DFT results

r2SCAN predicts that Sr2AgGe in P21/m has a reflectance at 450 nm of 42 %, a reflectance at 550 nm of 47 %, a reflectance at 633 nm of 52 % and a reflectance at 650 nm of 53 %.